Task: estimate the r2SCAN+U result for Al9CrO12(BO3)2 (P1).
Answer: site moments (Cr) 2.40 μB

Task: estimate the PBEsol result for Cd5PbSe6 (C2/m).
Answer: bulk modulus 67 GPa

Q: What does HSE06 give for Ca2GeO4 (Fddd)?
A: The calculated least direct gap is 5.47 eV and the calculated band gap with spin-orbit coupling is 5.40 eV.

Q: What does r2SCAN+U give for tetragonal BiCoO3 (P4mm)?
A: The quadrupole coupling size (Co) is 148 MHz and the highest NQR line (Co) is 31.8 MHz.